First-principles data

With r²SCAN, we obtain for trigonal HfOsP [P31m] an average DOS within approximately ±0.4 eV of the Fermi level of 0.426 states/eV per atom.

Calculations on tetragonal Sc$_2$ZrAl [P4/mmm] with r²SCAN yield an incompressibility of 74 GPa.

With r²SCAN, we obtain for monoclinic NiTi$_3$N$_4$ [P2$_1$/m] an incompressibility of 237 GPa.

With rev-vdW-DF2, we obtain for monoclinic Ti$_2$VS$_3$Se$_3$ [Cm] a theoretical bandgap energy of 0.00 eV.

With PET-OMAD-S (machine-learned potential), we obtain for cubic TiNb [Fd$\bar{3}$m] a ΔH$_f$ of 0.04 eV per atom.

Calculations on cubic AlP (biaxially strained by -2.4% in the (111) plane) with HSE06 yield a theoretical bandgap energy of 2.12 eV. As measured, unstrained AlP (F-43m) has a band gap of 2.42 eV (298 K).

Calculations on TbMo6S8 [R-3] with r²SCAN yield an imaginary dielectric function ε$_2$ (interband only) at 3 eV of 14 and an imaginary dielectric function ε$_2$ (interband only) at 5 eV of 12.

With r²SCAN, we obtain for LiLa4RhO8 [Cmmm] an energy above hull (E$_{hull}$) of 17 meV per atom, a cohesive energy E$_c$ of 6.27 eV per atom and a crystallographic density D$_x$ of 6.42 g/cm³.

Calculations on the (001) surface of KNbPdTe3 [P21/m] (ending in Te over Te and Nb) with r²SCAN+rVV10 yield a work function of 4.76 eV.

With r²SCAN + SOC, we obtain for positive charge carriers (holes) in orthorhombic K$_2$PdSe$_2$ [Immm] (remark: The undoped crystal's own electrons and holes change the coefficient by 10 μV/K or more up to 10¹⁹ per cm³ at 900 K, and the second set's often at heavier doping and lower temperature too. Those values, of which some even have their sign reversed, hang on the gap, and on giving electrons and holes the same relaxation time. r2SCAN usually makes a gap too narrow. HSE06 gives these bands a gap of 1.62 eV) a 600 K Seebeck coefficient when doped to 1e+18 carriers per cubic centimeter of 800 uV/K, a 600 K Seebeck coefficient when doped to 1e+19 carriers per cubic centimeter of 604 uV/K, a 600 K Seebeck coefficient when doped to 1e+20 carriers per cubic centimeter of 406 uV/K and a 600 K Seebeck coefficient when doped to 1e+21 carriers per cubic centimeter of 209 uV/K.

With HSE06, we obtain for monoclinic CaSbO$_2$Br [P2$_1$/m] a theoretical bandgap energy of 4.19 eV.

With HSE06 + SOC, we obtain for positive charge carriers (holes) in rock-salt BaTe a 600 K Seebeck coefficient when doped to 1e+18 carriers per cubic centimeter of 574 uV/K, a 600 K Seebeck coefficient when doped to 1e+19 carriers per cubic centimeter of 377 uV/K, a 600 K Seebeck coefficient when doped to 1e+20 carriers per cubic centimeter of 193 uV/K and a 600 K Seebeck coefficient when doped to 1e+21 carriers per cubic centimeter of 83 uV/K.

With r²SCAN+rVV10, we obtain for a hafnium silicate (100) (I4$_1$/amd)/silicon(111) (Fd$\bar{3}$m) stack a shortest interatomic distance across the interface of 1.81 Å.

Calculations on heidornite (Na$_2$Ca$_3$B$_5$O$_8$(SO$_4$)$_2$(OH)$_2$Cl) with r²SCAN yield an rms displacement of Na along the a axis at 298 K of 0.131 Å, a u$_{rms}$(Na) along b at 298 K of 0.146 Å, a r.m.s. amplitude of thermal vibration of Na along the c-axis at T = 298 K of 0.144 Å, an rms displacement of Ca along the a axis at 298 K of 0.090 Å, a u$_{rms}$(Ca) along b at 298 K of 0.095 Å and a r.m.s. amplitude of thermal vibration of Ca along the c-axis at T = 298 K of 0.089 Å.

With Boltzmann equation in r²SCAN+U, with Hg's mass set to 58.9, we obtain for cubic HgFe$_2$O$_4$ [Fd$\bar{3}$m] (temperature: 300, mass of: Hg, mass: 58.9) (remark: without scattering by spins) a κ$_{lat}$,b(300 K) from r²SCAN+U BTE calculations with the mass of one atomic species changed of 5.03 W/(m K) and a c-axis lattice thermal conductivity at 300 K from the Boltzmann transport equation in r2SCAN+U with the atomic mass of one element modified of 5.03 W/(m K).

With r²SCAN, we obtain for orthorhombic VCr$_2$Mn [Immm] an average Bader charge of V of 0.51 e, an average Bader charge of Cr of -0.05 e and an average Bader charge of Mn of -0.41 e.

With r²SCAN on a learned potential's paths, we obtain for interstitial Ba diffusion in hexagonal Ba$_3$SrTa$_2$O$_9$ [P6$_3$/mmc] (ion charge: 2, path: the easiest) a migration barrier E$_m$ of 0.54 eV.

Calculations on BaPdZn2Ga [P4/mmm] with r²SCAN yield a real part of the dielectric constant at a wavelength of 633 nm of 3.9 and an ε″(633 nm) of 24.

Calculations on Ti on Sn's site in TiSnO4 [Cm] (site 2a at 0.68 0 0.15, in the growth that favours it most) with r²SCAN with HSE06 band edges (remark: further charges may be stable) yield a defect formation energy ΔH$_D$,q (q = 0, E$_F$ = E$_V$) of 0.00 eV.

With r²SCAN+rVV10, we obtain for monoclinic Sr$_3$SbP [P2$_1$/c] a B/G of 1.79, a longitudinal sound velocity v$_L$ of 3.88 km s⁻¹, a shear wave velocity of 2.20 km s⁻¹, an average sound speed v$_{avg}$ of 2.44 km s⁻¹, a Debye temperature (Θ$_D$) of 224 K and a minimum lattice contribution to the thermal conductivity of 0.44 W/(m K).

Calculations on a copper aluminum disulfide (110) (I$\bar{4}$2d)/strontium selenide (100) (Fm$\bar{3}$m) stack with r²SCAN+rVV10 yield a work of separation of 0.52 J m⁻², a shortest interatomic distance across the interface of 2.48 Å and an interfacial dipole shift of 1.68 eV.

Calculations on tetragonal Cs$_2$ZnO$_2$ [I4/mmm] with DD-r²SCANH yield a theoretical bandgap energy of 4.87 eV.

With r²SCAN, we obtain for tetragonal Y$_2$Ni$_4$ZnP$_3$ [P$\bar{4}$m2] a real part of the dielectric constant at a wavelength of 633 nm of 0.93 and an ε″(633 nm) of 12.

With r²SCAN, we obtain for triclinic Ca$_2$AlTiSi$_2$O$_9$F [P$\bar{1}$] an energy separation between the two highest valence bands of 0.01 eV.

Calculations on PtSTe on PtS2 with r²SCAN+rVV10 with HSE06 band edges (remark: this method failed a lab check: barrier for holes) yield a valence band discontinuity ΔE$_v$ (positive if higher in the bottom layer) of -1.650 eV.

Calculations on LaHfNbO6 [P-31c] (-0.5% biaxial strain in the (0001) plane) with PBEsol yield a minimum optical phonon frequency ω$_{min}$ at the Γ point (imaginary modes negative) of 64.86 cm^-1, a direction-averaged optical dielectric constant of 4.716, a long-wavelength refractive index n$_∞$ averaged over polarisation directions of 2.172 and a Δn (n$_e$ − n$_o$) of -0.190.

With r²SCAN+rVV10, we obtain for trigonal InSiS$_3$ [P$\bar{3}$1m] (at 300 kelvin) a lattice thermal conductivity κ$_L$ in the a direction of 6.9 W/(m K), a b-axis lattice thermal conductivity of 6.9 W/(m K) and a lattice part of the thermal conductivity along c of 2.1 W/(m K).

Calculations on N replacing O (2-fold site) in orthorhombic In$_2$TiO$_5$ [Cmcm] (site fraction 1/30) with mBEEF yield a theoretical max. energy gap near E$_F$ of 1.607 eV and a theoretical ε(lowest unoccupied) − ε(highest occupied) of 1.003 eV.

Calculations on CeSSe2 [No. 11] with r²SCAN+rVV10 yield a highest phonon frequency ω$_{max}$ of 309 cm^-1, a highest zone-center longitudinal optical phonon frequency of 301 cm^-1, a first moment of the normalized phonon density of states of 150 cm^-1, a Debye temperature from the first moment of the phonon density of states of 288 K, a largest gap in the phonon spectrum of 24 cm^-1 and a zero-point vibrational energy of 27.9 meV per atom.

Calculations on 27R-SiC [R3m] (at 600 kelvin) with r²SCAN yield a lattice thermal conductivity κ$_L$ in the a direction of 140 W/(m K), a b-axis lattice thermal conductivity of 140 W/(m K) and a lattice part of the thermal conductivity along c of 110 W/(m K).

Calculations on tetragonal NiRh$_4$Ga$_5$ [P4/mmm] with r²SCAN yield a 3d orbital population per Ni atom (occupied states) of 8.9, an occupied Ni 3d band center relative to the Fermi level of -2.32 eV, a 4d orbital population per Rh atom (occupied states) of 8.4, an occupied Rh 4d band center relative to the Fermi level of -3.26 eV, a 4s orbital population per Ga atom (occupied states) of 1.0 and an occupied Ga 4s band center relative to the Fermi level of -8.24 eV.

Calculations on orthorhombic MnFeB$_2$ [Amm2] with r²SCAN yield a lattice constant a of 2.928 Å, a unit-cell parameter b of 2.962 Å, a unit-cell parameter c of 7.657 Å, a crystallographic density D$_x$ of 6.621 g/cm³ and a mean NN distance of 1.977 Å.